Simulation summary

[r2SCAN] NiThSe (space group P6_3/mmc, No. 194): conventional cell volume (Z = 2) = 116.7 Å³, volume per atom = 19.45 Å³
[PBEsol] rutile-type zirconium dioxide: volume of the conventional unit cell (6 atoms) = 76.40 Å³